Computed values

compound  space group  experiment  functional  result
YFeO₃ (yttrium iron oxide)  R3c  YFeO3 (perovskite, Pnma): density 5.667 g/cm³ (from unit-cell volume)  r2SCAN meta-GGA  density 5.51 g/cm³; energy above competing phases 47 meV/atom; cohesive energy 6.23 eV/atom
NaMoF₄ (sodium molybdenum fluoride)  C2/c  -  r²SCAN, from the elastic constants  longitudinal sound speed of a polycrystal 4.24 km/s; shear sound speed of a polycrystal 2.41 km/s; Debye temperature from the elastic constants 332 K
Cd₃SnTe₄ (cadmium tin telluride)  P4/mmm  -  GGA-PBEsol  elastic constant C33 113.7 GPa; elastic constant C44 19.57 GPa; Poisson's ratio (Hill average) 0.306; longitudinal speed of sound in a polycrystal 3.469 km/s; transverse speed of sound in a polycrystal 1.834 km/s; elastic Debye temperature 201.2 K
Ta2Co3Si  R-3m  -  r2SCAN meta-GGA  largest atomic moment 0.25 μB; magnetisation 0.18 T; size of the spin polarisation at Fermi level 16 %; lead of parallel spins over the best other order 8 meV per magnetic atom